trigonal Ba3 Mg1 O6 Pb2 (P-3m1) was studied in DFT-r2SCAN, where its formation energy from the elements equals -2.29 eV/atom.
Within DFT-r2SCAN, orthorhombic Co5 Ni6 V1 (Immm) is found to have a total magnetic moment per atom of 0.96 μ_B/atom.
InGaAlN3 (Cm) (+1.6% biaxial strain in the (010) plane, other dimensions held) was studied in DFT-r2SCAN, where its mean distance to the closest neighbouring atom equals 1.963 Å, its minimum first-shell distance around Al equals 1.903 Å and its distance from Al to its farthest first-shell neighbor equals 1.934 Å.
Within r2SCAN+U+rVV10, monoclinic Ca1 Cl5 Mn1 Tl1 (C2/c) is found to have an effective mass of holes at 10° to the bc-plane normal of 2.5 mₑ, a m<sub>h</sub>* along b of 14 mₑ and a hole band mass in a direction inclined at 10° to [001] of 19 mₑ.
Within DFT-r2SCAN, La2NiPtSi4 (Amm2) is found to have a mean atoms-in-molecules (AIM) basin volume for La of 21.0 Å^3, a mean atoms-in-molecules (AIM) basin volume for Ni of 14.2 Å^3, a mean atoms-in-molecules (AIM) basin volume for Pt of 22.8 Å^3 and a mean atoms-in-molecules (AIM) basin volume for Si of 18.1 Å^3.
The Ag interstitial in a-LaAlO<sub>3</sub> (arithmetic mean over sites) was studied in DFT-HSE06 (remark: this method missed its lab check; a learned potential made the glass), where its +2 → +1 charge transition level above the valence band top, atoms fixed in the relaxed structure of charge state +2 equals 2.47 eV, its E<sub>C</sub> − E<sub>t</sub>, vertical transition +2 → +1 equals 2.81 eV, its 0 → +1 charge transition level above the valence band top, atoms fixed in the relaxed structure of charge state 0 equals 2.62 eV and its E<sub>C</sub> − E<sub>t</sub>, vertical transition 0 → +1 equals 2.65 eV.
MgTe9 (C2) was studied in DFT-HSE06, where its theoretical E<sub>g</sub> (direct) equals 0.95 eV.
Within DFT-r2SCAN, Cu2ZnSiTe3S (P1) is found to have a cell volume per atom of 24.2 Å³/atom.